Computed values

Formula; Space group; Functional; Remark; Result
Ti-V-Al compound TiVAl2; P4/mmm, #123; r²SCAN; -; magnetic moment 0.00 μB per formula unit
Zn3ZrO5; Cmcm; r²SCAN; -; net moment 0.00 μB/formula unit
Mn-Pd-Ag compound Mn2Pd6Ag; C2/m, #12; r²SCAN; -; total spin moment 0.00 μB/formula unit
strontium zirconium selenide Sr3ZrSe5; C2/m, #12; r2SCAN+rVV10; -; total spin moment 0.00 μB per formula unit
Gd-V-Sn compound GdV6Sn6; P6/mmm, #191; r²SCAN; -; total spin moment 4.88 μB/formula unit
V3WRe4OsAl; I4/mmm, #139; r²SCAN; -; magnetic moment 0.00 μB per formula unit
barium tungsten oxide BaW6O12; R-3, #148; r²SCAN; -; total spin moment 0.00 μB per formula unit
Rh-Co compound Rh5Co7; P3m1, #156; TM; another spin order may be lower; net magnetic moment 14.95 μB/formula unit